First-principles data

Formula  Symmetry  Method  Result
Zr4N5  No. 12  DFT (r2SCAN)  unit-cell volume (18 atoms) 237.8 Å³
CdOsCl6  No. 148  DFT (r2SCAN)  unit-cell volume (hexagonal axes) 556.9 Å³; number of atoms in the cell 24
Fe3TeO6  R3  DFT (PBE)  unit-cell volume (hexagonal axes, Z = 3) 340.6 Å³
Tl2NiMnO6  R-3  r²SCAN+U  unit-cell volume (hexagonal axes, 30 atoms) 332.4 Å³; volume per atom 11.08 Å³